Calculated properties

crystal & symmetry & method & H adsorption energy (HSE06) [eV] & S adsorption energy (HSE06) [eV] & hydrogen adsorption energy minus sulfur adsorption energy with the HSE06 hybrid functional [eV] \\
\hline
Pd₄Bi (0001) surface & R3̄m & the study of adsorption in HSE06 (starting from r2SCAN's structures) & -0.68 & -0.47 & -0.21 \\